First-principles data

stannite Cu2ZnSiS4 (I-42m), Fe on Zn's site
functional: r²SCAN with HSE06 band edges
remark: further charges may be stable
zero phonon line (hole capture at charge -1): 2.04 eV
relaxation energy (hole capture at charge -1): 0.11 eV
emission peak if radiative (hole capture at charge -1): 1.92 eV
emission width at 300 K (hole capture at charge -1): 0.18 eV